First-principles data

CdZnO₂ (Pna2₁, #33) | HSE06 with spin–orbit coupling | intrinsic Seebeck coefficient at 900 K: -704 μV/K
BaSrZnAs2 (Cmc21) | HSE06 with spin–orbit coupling | intrinsic Seebeck coefficient at 600 K: -279 μV/K | intrinsic Seebeck coefficient at 900 K: -200 μV/K
Ba₂YAg₅S₆ (C2/m, #12) | r²SCAN with spin–orbit coupling | Seebeck coefficient along the maximum-conductivity direction at zero doping and T = 900 K: -596 μV/K | intrinsic thermopower along the second most conductive direction at 900 K: -614 μV/K
Sr₂GaGeN (P2₁/m, #11) | r²SCAN with spin–orbit coupling (remark: The undoped crystal's own electrons and holes change the coefficient by 10 μV/K or more up to 10¹⁸ per cm³ at 300 K, up to 10¹⁹ at 600 K and up to 10²⁰ at 900 K, and the second set's often at heavier doping and lower temperature too. Those values hang on the gap, and on giving electrons and holes the same relaxation time. r2SCAN usually makes a gap too narrow. HSE06 gives these bands a gap of 0.50 eV) | intrinsic Seebeck coefficient at 300 K: 200 μV/K | intrinsic Seebeck coefficient at 600 K: 127 μV/K | intrinsic Seebeck coefficient at 900 K: 105 μV/K
LaBi₃S₆ (P2₁/m, #11) | r²SCAN with spin–orbit coupling (remark: The undoped crystal's own electrons and holes change the coefficient by 10 μV/K or more up to 10¹⁸ per cm³ at 900 K, and the second set's often at heavier doping and lower temperature too. Those values hang on the gap, and on giving electrons and holes the same relaxation time. r2SCAN usually makes a gap too narrow. HSE06 gives these bands a gap of 1.32 eV) | Seebeck coefficient along the maximum-conductivity direction at zero doping and T = 600 K: -312 μV/K | Seebeck coefficient along the maximum-conductivity direction at zero doping and T = 900 K: -209 μV/K | intrinsic thermopower along the second most conductive direction at 600 K: -309 μV/K | intrinsic thermopower along the second most conductive direction at 900 K: -183 μV/K | Seebeck coefficient α without doping (third most conductive axis, T = 600 K): 176 μV/K | Seebeck coefficient α without doping (third most conductive axis, T = 900 K): 132 μV/K
SbS (P-3m1) | HSE06 with spin–orbit coupling | thermoelectric power of the undoped crystal parallel to the a axis at 300 K: -77 μV/K | thermoelectric power of the undoped crystal parallel to the a axis at 600 K: -34 μV/K | thermoelectric power of the undoped crystal parallel to the a axis at 900 K: -18 μV/K
CuAlTeSe (I212121) | HSE06 with spin–orbit coupling | thermoelectric power of the undoped crystal parallel to the a axis at 900 K: -527 μV/K | Seebeck coefficient Sb of the undoped material at 900 K: -528 μV/K | intrinsic c-axis thermopower at 900 K: -573 μV/K
AgAsSe3F6 (C2/m) | r²SCAN with spin–orbit coupling | intrinsic Seebeck coefficient at 900 K: -226 μV/K